Computed values

The neutral point defect C(i) in cubic HfMn4Ga (F-43m, cubic) (24-atom cell) was studied in DFT (r2SCAN) (remark: doubtful: the cell may not be fully relaxed), where its density of electronic states g(E) within roughly 0.4 eV on either side of the Fermi level equals 0.923 states/eV per atom, its spin polarization ratio near the Fermi energy equals 11.46 %, its total spin magnetic moment of the cell equals 20.69 Bohr magnetons and its highest spin moment of any atom equals 2.646 Bohr magnetons. The point defect O(C) in orthorhombic Si5C (Cmc21, orthorhombic) (1 in 6) was studied in DFT (r2SCAN), where its density of electronic states g(E) within roughly 0.4 eV on either side of the Fermi level equals 0.080 states/eV per atom. Within DFT (r2SCAN), trigonal In3Al3N5Sb (P3m1, trigonal) is found to have a density of electronic states g(E) within roughly 0.4 eV on either side of the Fermi level of 0.093 states/eV per atom. Within DFT (LDA), luzonite (Cu3AsS4) is found to have a density of electronic states g(E) within roughly 0.4 eV on either side of the Fermi level of 0.245 states/eV per atom. Within LAK, the point defect Ga(Si) in orthorhombic PtSi (25% Ga) is found to have a density of electronic states g(E) within roughly 0.4 eV on either side of the Fermi level of 0.213 states/eV per atom. rhombohedral Zr2Ti4NbN7 (R-3m, rhombohedral) was studied in DFT (PBEsol), where its density of electronic states g(E) within roughly 0.4 eV on either side of the Fermi level equals 0.392 states/eV per atom. Within DFT (r2SCAN), orthorhombic Ti3TaC3 (Cmcm, orthorhombic) (+0.8% biaxial strain in the (010) plane) is found to have a density of electronic states g(E) within roughly 0.4 eV on either side of the Fermi level of 0.353 states/eV per atom, an E_strained − E_unstrained of 2.288 meV atom⁻¹ and a half-trace of the in-plane stress tensor (compression negative) of 3.796 GPa. Within TM, the neutral point defect Sc(Sb) in monoclinic Sc6Sb2As3Te (C2/m, monoclinic) (36-atom cell) is found to have a density of electronic states g(E) within roughly 0.4 eV on either side of the Fermi level of 0.464 states/eV per atom. Within PBEsol+SOC, cubic WPd12 (Im-3, cubic) is found to have a density of electronic states g(E) within roughly 0.4 eV on either side of the Fermi level of 1.119 states/eV per atom. Within DFT (r2SCAN), the neutral point defect v(La) (8-fold site) in monoclinic La3Ir3Ga2 (P21/m, monoclinic) (32-atom cell) is found to have a density of electronic states g(E) within roughly 0.4 eV on either side of the Fermi level of 0.598 states/eV per atom. The point defect Nb(Zr) (13-fold site) in triclinic Zr6ZnN (P-1, triclinic) (1 in 18) was studied in hybrid DFT (HSE06), where its density of electronic states g(E) within roughly 0.4 eV on either side of the Fermi level equals 0.595 states/eV per atom. tetragonal Sr2Cu4Ga3Sn (P-4m2, tetragonal) was studied in DFT (PBEsol), where its density of electronic states g(E) within roughly 0.4 eV on either side of the Fermi level equals 0.448 states/eV per atom.